Task: estimate the r2SCAN+rVV10 result for tetragonal KLaAg2Te4 (space group I4mm).
Answer: volume of the unit cell (Z = 2) 468.6 Å³ and volume per atom 29.29 Å³

Task: estimate the r2SCAN result for VNi15Sb4 (space group P4/mmm).
Answer: volume of the unit cell (20 atoms) 245.0 Å³

Task: estimate the optPBE-vdW result for FeB-type zirconium monosilicide.
Answer: volume of the unit cell (8 atoms) 143.7 Å³

Q: What does PBE give for rutile ZnF2 (space group P42/mnm)?
A: The volume of the unit cell is 73.20 Å³, the number of atoms in the cell is 6 and the volume per atom is 12.20 Å³.